With r²SCAN, we obtain for TiTa3Mo2 in P4/mmm, #123 a shear modulus of 62.8 GPa, a Young's modulus of 170 GPa, a Poisson ratio of 0.36, a density of 12.8 g/cm³, a hydrostatic bulk modulus of 199 GPa and a universal anisotropy index of 0.58.

With r²SCAN, we obtain for BaPr2ZnO5 in I4/mcm, #140 a shear modulus of 66.6 GPa, a Young's modulus of 170 GPa, a Poisson ratio of 0.27, a density of 6.93 g/cm³, a hydrostatic bulk modulus of 125 GPa and a universal anisotropy index of 0.04.

With r²SCAN, we obtain for Zr2Co3Sn2 in R3m, #160 a shear modulus of 75.0 GPa, a Young's modulus of 189 GPa, a Poisson ratio of 0.26, a density of 8.37 g/cm³, a hydrostatic bulk modulus of 134 GPa and a universal anisotropy index of 0.03.

Calculations on Y3Rh4Hg in R-3m with GGA-PBEsol yield a shear modulus of 45 GPa and a Young's modulus of 122 GPa.

With r²SCAN, we obtain for Ru2Zn6Ga in C2/m a shear modulus of 49.9 GPa, a Young's modulus of 134 GPa, a Poisson ratio of 0.34, a density of 8.91 g/cm³, a hydrostatic bulk modulus of 137 GPa and a universal anisotropy index of 2.8.

With r²SCAN, we obtain for Sr2Pd3AuGe4 in P-4m2, #115 a shear modulus of 30.5 GPa, a Young's modulus of 82.4 GPa, a Poisson ratio of 0.35, a density of 8.09 g/cm³, a hydrostatic bulk modulus of 90.7 GPa and a universal anisotropy index of 0.76.

With r2SCAN+U, we obtain for MgNiW2O8 in P1, #1 a shear modulus of 65.8 GPa, a Young's modulus of 169 GPa, a Poisson ratio of 0.28, a density of 7.08 g/cm³, a hydrostatic bulk modulus of 126 GPa and a universal anisotropy index of 0.28.

With r²SCAN, we obtain for Zn2SnS4 in I-42m, #121 a shear modulus of 24.7 GPa, a Young's modulus of 62.0 GPa, a Poisson ratio of 0.25, a density of 3.97 g/cm³, a hydrostatic bulk modulus of 41.8 GPa and a universal anisotropy index of 1.1.

With r2SCAN+U, we obtain for FeOF in P4_2/m, #84 a shear modulus of 66.5 GPa, a Young's modulus of 173 GPa, a Poisson ratio of 0.30, a density of 4.61 g/cm³, a hydrostatic bulk modulus of 144 GPa and a universal anisotropy index of 0.97. In experiments on FeOF (rutile, P42/mnm), the density is 4.55 g/cm³ (single crystal, X-ray density, X-ray cell).

With r²SCAN, we obtain for L12 ScGa3 in Pm-3m a shear modulus of 42 GPa and a Young's modulus of 108 GPa.

Calculations on V6Ga2P in P-62m, #189 with r²SCAN yield a shear modulus of 83.0 GPa, a Young's modulus of 200 GPa, a Poisson ratio of 0.20, a density of 6.36 g/cm³, a hydrostatic bulk modulus of 108 GPa and a universal anisotropy index of 0.19.

With r²SCAN, we obtain for HfRh5Al4 in P4/mmm a shear modulus of 108 GPa, a Young's modulus of 277 GPa, a Poisson ratio of 0.28, a density of 9.51 g/cm³, a hydrostatic bulk modulus of 210 GPa and a universal anisotropy index of 0.08.

With r²SCAN, we obtain for NiZnAl4 in I4_1/amd, #141 a shear modulus of 55 GPa and a Young's modulus of 139 GPa.

With r2SCAN+U, we obtain for Sr2MnSn2O8 in C2/m, #12 a shear modulus of 49.7 GPa, a Young's modulus of 131 GPa, a Poisson ratio of 0.31, a density of 5.44 g/cm³, a hydrostatic bulk modulus of 114 GPa and a universal anisotropy index of 0.71.

Calculations on Cu2MgSiS4 in I-42m, #121 with r2SCAN+rVV10 yield a shear modulus of 32 GPa and a Young's modulus of 84 GPa.

With r2SCAN+rVV10, we obtain for NbVCTe2 in P3m1, #156 a shear modulus of 41.4 GPa, a Young's modulus of 102 GPa, a Poisson ratio of 0.23, a density of 7.32 g/cm³ and a hydrostatic bulk modulus of 50.9 GPa.